With r2SCAN+U+rVV10, we obtain for hexagonal rubidium vanadium bromide (RbVBr3) in No. 185 a shortest V–Br bond length of 2.63 angstrom and a shortest Rb–Br bond length of 3.58 angstrom. With r²SCAN, we obtain for orthorhombic tantalum manganese boride (TaMnB2) in No. 62 a distance between nearest boron atoms of 1.81 angstrom, a shortest Mn–B bond length of 2.09 angstrom and a shortest Ta–B bond length of 2.41 angstrom. With r2SCAN+U+rVV10, we obtain for Rb3NaNi2Cl9 in P-3m1 a shortest Ni–Cl bond length of 2.31 angstrom, a shortest Na–Cl bond length of 2.65 angstrom and a shortest Rb–Cl bond length of 3.44 angstrom. With r²SCAN, we obtain for monoclinic cadmium iridium fluoride (CdIr2F12) in No. 15 a shortest Ir–F bond length of 1.82 angstrom and a shortest Cd–F bond length of 2.28 angstrom.